DFT results

Within HISS, Pd2CuAl (Fmmm, orthorhombic) is found to have a theoretical band gap of 0.00 eV.
ZrNbN2 (P4/mmm, tetragonal) (+1.12% shear, axes [110] and [001]) was studied in DFT (r2SCAN), where its lowest optical phonon at the zone centre (negative if imaginary) equals 131.9 cm⁻¹.
Within r2SCAN+rVV10, AgHgI2 (P-1, triclinic) is found to have an electron mass (at 20° from [110]) of 0.34 m_e, an electron mass (at 27° from [1−11]) of 2.1 m_e and an electron mass (at 12° from [1−1−1]) of 3.8 m_e.
Ca4PBr5 (P21/m, monoclinic) was studied in r2SCAN+rVV10, where its bulk modulus equals 25 GPa.
Within r2SCAN with HSE06 band edges, the Mo_{Sc} defect in Sc6MoO12 (R-3, rhombohedral) (in the growth environment that most promotes this defect) (remark: further charges may be stable) is found to have a formation energy with Fermi level at valence band top (charge +3) of -8.29 eV, a formation energy with Fermi level at valence band top (charge +2) of -5.42 eV and a formation energy with Fermi level at valence band top (charge +1) of -2.40 eV.
Within DFT (r2SCAN), RbLiHgF6 (P312, trigonal) is found to have a nearest neighbours (Li–F) of 2.03 Å, a nearest neighbours (Hg–F) of 2.08 Å and a nearest neighbours (Rb–F) of 2.79 Å.
La2NiFeO6 (C2/m) was studied in r2SCAN+U, where its electrons per atom (filled shells, Fe 3d) equals 5.6, its band centre from the Fermi level (filled shells, Fe 3d) equals -6.47 eV, its electrons per atom (filled shells, O 2p) equals 4.9 and its band centre from the Fermi level (filled shells, O 2p) equals -3.23 eV.
CsAlP2Se3S4 (C2, monoclinic) was studied in r2SCAN+rVV10 shifted to the HSE06 gap, where its refractive index at long wavelengths equals 2.26, its electronic permittivity equals 5.11, its refractive index at 589 nm equals 2.38, its birefringence at long wavelengths equals 0.195, its birefringence at 589 nm equals 0.257 and its Abbe number equals 13.
SrNi3Zn6 (R3m, rhombohedral) was studied in DFT (r2SCAN), where its interband ε2 (3 eV) equals 14 and its interband ε2 (5 eV) equals 5.6.
Within r2SCAN+rVV10, VP5O15 (P21/m, monoclinic) is found to have a log moment slope with log volume of 3.14 and a hydrostatic bulk modulus of 24.9 GPa.
P-type carriers in C9H7NaO7 (P-1, triclinic) was studied in r2SCAN with spin–orbit coupling, where its Seebeck coefficient at 300 K (doping 1e+18 per cm³) equals 674 μV/K, its Seebeck coefficient at 300 K (doping 1e+19 per cm³) equals 476 μV/K, its Seebeck coefficient at 300 K (doping 1e+20 per cm³) equals 278 μV/K and its Seebeck coefficient at 300 K (doping 1e+21 per cm³) equals 84 μV/K.
Within optB88-vdW, TiMo2NbTe3Se5 (Pm, monoclinic) is found to have a density of states within about 0.4 eV of the Fermi level of 0.664 states/eV per atom.
Within r2SCAN with HSE06 band edges, the Vac_{Sr} defect in Sr6Sc2Al4O15 (C2, monoclinic) (crystallographic site 4c, frac. coords. [0.16, 0.55, 0.97]) is found to have a transition level above valence band (+2/0) of 0.54 eV, a transition level below conduction band (+2/0) of 5.24 eV, a transition level above valence band (0/-2) of 1.11 eV and a transition level below conduction band (0/-2) of 4.67 eV.
A neutral Ge vacancy in SrPt4Ge12 (Im-3) (Ge-rich) was studied in DFT (r2SCAN), where its unrelaxed formation energy equals 1.70 eV and its change of net moment equals 0.0 μB.
Within r2SCAN+rVV10, Pnma Pt2Ge3(100) on Fm-3m Au(100) is found to have a work of separation of 2.38 J/m², a shortest distance across of 2.51 Å and a contact potential of -0.511 eV.
LiCrV(PO4)2(OH)2 (P1, triclinic) was studied in r2SCAN+U, where its hole mass (at 2° from a) equals 1.8 m_e and its hole mass (at 11° from the normal to the ac plane) equals 6.5 m_e.
CaCoSi (P4/nmm, tetragonal) was studied in r2SCAN+rVV10, where its layer strain when freed equals -0.9 %, its layer spacing in the crystal equals 7.55 Å and its shortest contact between layers equals 3.89 Å.
Within DFT (r2SCAN), Sr6YSc(BO3)6 (R-3, rhombohedral) is found to have a shear modulus of 46 GPa and a Young's modulus of 116 GPa.
Within DFT (r2SCAN), Ca3Ag2Ga7 (R-3m) is found to have a field gradient Vzz (Ag) of -3.02 ×10²¹ V/m² and a field gradient's asymmetry (Ag) of 0.00.
Within hybrid DFT (HSE06), the Sn_{Se}[0] defect (next to 6 Sn) in CdSn3Se4 (R-3m, rhombohedral) (32 atoms per supercell, pure elements as reference) (remark: doubtful: it includes the strain energy of another functional's geometry) is found to have a defect formation energy of 2.18 eV.
Within r2SCAN+rVV10 shifted to the HSE06 gap, C2H8Mn2N2Se2 (Pbca, orthorhombic) is found to have a refractive index at 589 nm (along a) of 2.06, a refractive index at 589 nm (along b) of 1.96 and a refractive index at 589 nm (along c) of 2.05.
GaGeMoO6 (P42nm) was studied in r2SCAN+U shifted to the HSE06 gap, where its theoretical onset above band gap equals 0.74 eV, its onset of direct absorption at 10 per μm equals 3.36 eV, its direct absorption at 589 nm equals 0.00 per μm and its efficiency of an ideal solar cell 0.5 μm thick by direct absorption equals 5.8 %.
SrRhAsO6 (P312, trigonal) was studied in DFT (r2SCAN), where its mean electron mass equals 14.00 electron masses.
Co2AgCu (Cm, monoclinic) was studied in DFT (r2SCAN), where its energy of formation equals 0.21 eV per atom.